First-principles data

hybrid DFT (HSE06) gives TiMo2 in Cmcm a minimum optical phonon frequency ω_min at the Γ point (imaginary modes negative) of 164.3 1/cm.
DFT (r2SCAN) gives Eu2Mo3O12 in C2/c an oxygen 2p occupation number per atom of 4.7 and an O 2p-band center vs. VBM (occupied states) of -2.13 eV.